Computed values

Within r2SCAN+rVV10, monolayer MoSi2N4 on VS2 is found to have an energy per unit area to separate the interface into unrelaxed slabs of 0.314 J/m^2, an interlayer spacing at the contact of 3.266 Å, a contact work function of 5.772 eV and a vacuum level with the sheet relative to that without it of -0.366 eV. Within r2SCAN+rVV10, monolayer phosphorene contacted by RuAl(110) (remark: the sheet didn't stay whole) is found to have an energy per unit area to separate the interface into unrelaxed slabs of 3.95 J/m^2, an interlayer spacing at the contact of 2.09 Å, a contact work function of 4.86 eV and a vacuum level with the sheet relative to that without it of -0.459 eV. monolayer PtSe2 on ZrTe2 was studied in r2SCAN+rVV10, where its energy per unit area to separate the interface into unrelaxed slabs equals 0.256 J/m^2, its interlayer spacing at the contact equals 3.477 Å, its contact work function equals 5.038 eV and its vacuum level with the sheet relative to that without it equals 0.000 eV. monolayer MoS<sub>2</sub> contacted by HfTe<sub>2</sub> was studied in r2SCAN+rVV10, where its energy per unit area to separate the interface into unrelaxed slabs equals 0.264 J/m^2, its interlayer spacing at the contact equals 3.51 Å, its contact work function equals 4.89 eV and its vacuum level with the sheet relative to that without it equals 0.0401 eV. Within r2SCAN+rVV10, monolayer MoTe<sub>2</sub> contacted by Hf(0001) is found to have an energy per unit area to separate the interface into unrelaxed slabs of 1.541 J/m^2, an interlayer spacing at the contact of 2.671 Å, a contact work function of 4.554 eV and a vacuum level with the sheet relative to that without it of -0.279 eV. monolayer SnS contacted by ZrSiSe was studied in r2SCAN+rVV10, where its energy per unit area to separate the interface into unrelaxed slabs equals 0.331 J/m^2, its interlayer spacing at the contact equals 3.208 Å, its contact work function equals 4.893 eV and its vacuum level with the sheet relative to that without it equals -0.139 eV. Within r2SCAN+rVV10, monolayer MoSSe (Se side down) on Zr(10-10) is found to have an energy per unit area to separate the interface into unrelaxed slabs of 1.69 J/m^2, an interlayer spacing at the contact of 2.28 Å, a contact work function of 3.92 eV and a vacuum level with the sheet relative to that without it of 1.19 eV. Within r2SCAN+rVV10, monolayer MoTe2 on Pt(111) is found to have an energy per unit area to separate the interface into unrelaxed slabs of 1.453 J/m^2, an interlayer spacing at the contact of 2.502 Å, a contact work function of 5.835 eV and a vacuum level with the sheet relative to that without it of -1.359 eV. Within r2SCAN+rVV10, monolayer PtTe<sub>2</sub> contacted by Nb(110) (remark: the sheet didn't stay whole) is found to have an energy per unit area to separate the interface into unrelaxed slabs of 2.016 J/m^2, an interlayer spacing at the contact of 2.462 Å, a contact work function of 4.665 eV and a vacuum level with the sheet relative to that without it of 0.003 eV.